With r²SCAN, we obtain for hexagonal AlMn6LuGe5 (P6mm, #183) (remark: the magnetic order is undecided) a total spin moment of 0.00 μB per formula unit.